DFT-r2SCAN gives CsYLuF7 [Amm2] a unit cell volume (20 atoms) of 345.8 Å³.

PET-OMAD-S (machine-learned potential) predicts that Cd3Hg2S5 [No. 44] has a unit cell volume of 499.2 Å³ and a number of atoms in the cell of 20.

DFT-r2SCAN predicts that Sc2Ir2B [Pmc21] has a unit cell volume of 1178 Å³ and a number of formula units Z of 16.

revTPSS gives hexagonal GaN a unit cell volume of 46.03 Å³ and a number of atoms in the cell of 4.